Computed values

With r2SCAN meta-GGA, we obtain for NbGa3 (space group I4/mmm) an E_above_hull of 0.0 meV per atom, a cohesive energy of 4.08 eV/atom, a Fermi-level density of states of 0.15 per eV per atom, a band value of the electronic specific heat coefficient of 1.40 mJ/(mol K²) and a ρ of 8.00 g/cm^3.
With r2SCAN meta-GGA, we obtain for Y₇Ag₃ (space group No. 186) an E_above_hull of 44 meV per atom, a cohesive energy of 3.90 eV/atom, a Fermi-level density of states of 0.85 per eV per atom, a band value of the electronic specific heat coefficient of 20.1 mJ/(mol K²) and a ρ of 5.46 g/cm^3.
With r2SCAN+rVV10, we obtain for La₅Zn₂N₂ (space group No. 46) an E_above_hull of 89 meV per atom, a cohesive energy of 4.59 eV/atom, a Fermi-level density of states of 0.66 per eV per atom, a band value of the electronic specific heat coefficient of 14.04 mJ/(mol K²) and a ρ of 5.86 g/cm^3.
Calculations on SrAu₅Ge₂ (space group No. 71) with r2SCAN meta-GGA yield an E_above_hull of 46 meV per atom, a cohesive energy of 3.65 eV/atom, a Fermi-level density of states of 0.28 per eV per atom, a band value of the electronic specific heat coefficient of 5.28 mJ/(mol K²), a ρ of 12.26 g/cm^3 and a formation energy with SOC of -0.320 eV/atom.